crystal & space group & system & method & lowest optical phonon at the zone centre (negative if imaginary) [cm⁻¹] \\
\hline
SrLaAu₂P₂ & P3̄m1 & uniaxial strain ∥ [112̄0]: -1.2% & PET-OMAD-S (machine-learned potential) & 64.47 \\